r²SCAN+U run on Nb2CoBaO8 (P-1), temperature: 300 K finished: frequency below which heat is carried (50%) = 51 cm-1, frequency below which heat is carried (90%) = 479 cm-1
r²SCAN+rVV10 run on MgLa2S4 (Pnma), temperature: 600 K finished: frequency below which heat is carried (50%) = 33 cm-1, frequency below which heat is carried (90%) = 103 cm-1
r²SCAN+rVV10 run on KNdSiS4 (P21), at 600 K finished: frequency below which heat is carried (50%) = 32 cm-1, frequency below which heat is carried (90%) = 180 cm-1
DFT-r2SCAN run on norbergite (Mg3SiO4F2), temperature: 300 K finished: frequency below which heat is carried (50%) = 100 cm-1, frequency below which heat is carried (90%) = 205 cm-1
r²SCAN+U run on VC2O6 (P21/c), temperature: 300 K finished: frequency below which heat is carried (50%) = 78 cm-1, frequency below which heat is carried (90%) = 237 cm-1
DFT-r2SCAN run on BaDy2PdO5 (P4/mbm), at 600 K finished: frequency below which heat is carried (50%) = 63 cm-1, frequency below which heat is carried (90%) = 379 cm-1
DFT-r2SCAN run on Ba2CaWN4 (Fddd), at 300 K finished: frequency below which heat is carried (90%) = 364 cm-1
r²SCAN+U run on Rh2O3(II)-type Fe2O3, temperature: 300 K finished: frequency below which heat is carried (50%) = 87 cm-1, frequency below which heat is carried (90%) = 227 cm-1
r²SCAN+rVV10 run on AuS (C2/m), temperature: 600 K finished: frequency below which heat is carried (50%) = 52 cm-1, frequency below which heat is carried (90%) = 128 cm-1
DFT-r2SCAN run on TbTaO4 (C2/c), at 300 K finished: frequency below which heat is carried (50%) = 66 cm-1, frequency below which heat is carried (90%) = 277 cm-1
r²SCAN+rVV10 run on AlLa3S6 (Cmc21), temperature: 600 K finished: frequency below which heat is carried (50%) = 38 cm-1, frequency below which heat is carried (90%) = 89 cm-1
DFT-r2SCAN run on AuLaOSe (Cmme), temperature: 300 K finished: frequency below which heat is carried (50%) = 62 cm-1, frequency below which heat is carried (90%) = 333 cm-1
DFT-r2SCAN run on PbFCl-type NdSF, temperature: 300 K finished: frequency below which heat is carried (50%) = 67 cm-1, frequency below which heat is carried (90%) = 164 cm-1
DFT-r2SCAN run on HgAs2O6 (P-31m), temperature: 600 K finished: frequency below which heat is carried (50%) = 134 cm-1, frequency below which heat is carried (90%) = 417 cm-1
r²SCAN+U run on α-CoV2O6 (C2/m), at 300 K finished: frequency below which heat is carried (50%) = 93 cm-1, frequency below which heat is carried (90%) = 519 cm-1
r²SCAN+rVV10 run on CdCl2 (R-3m), temperature: 300 K finished: frequency below which heat is carried (50%) = 41 cm-1, frequency below which heat is carried (90%) = 108 cm-1